Simulation summary

| crystal | space group | method | reflectance at a wavelength of 450 nm [%] | reflectance at a wavelength of 550 nm [%] | reflectance at a wavelength of 633 nm [%] | reflectance at a wavelength of 650 nm [%] |
|---|---|---|---|---|---|---|
| YCu4Al8Si | I4/mmm | r2SCAN | 57 | 48 | 47 | 47 |
| La<sub>2</sub>CuAu | Amm2 | r2SCAN | 41 | 59 | 64 | 64 |
| ScCo<sub>4</sub>Zn | F-43m | r2SCAN | 57 | 59 | 68 | 68 |
| Sr<sub>5</sub>ZnGa<sub>4</sub> | P4/mmm | r2SCAN | 62 | 60 | 65 | 66 |
| Zr<sub>4</sub>Rh<sub>3</sub>Pd | Pm | r2SCAN | 50 | 51 | 52 | 52 |